DFT results

magnesium acetylide (space group I4/mmm, tetragonal) | GGA-PBEsol | frequency of the lowest Γ-point optical mode (negative values denote imaginary frequencies) 169.5 cm-1 | average lattice thermal conductivity at 300 K 15.84 W m-1 K-1 | κ$_L$ perpendicular to c at 300 K 4.896 W m-1 K-1 | c-axis lattice thermal conductivity at 300 K 37.72 W m-1 K-1 | isotopically pure lattice thermal conductivity κ$_{pure}$ at 300 K, averaged over x, y and z 16.12 W m-1 K-1